K2Cr3F9 (space group P1) | r²SCAN+U | mass density: 3.37 g/cm^3 | energy relative to the most stable decomposition products: 24 meV atom⁻¹